monoclinic V2Zr2C3 in C2/m, compare: mixture; LDA against the same mixture relaxed again; energy in LDA above the mixture of its competing phases: -7 meV per atom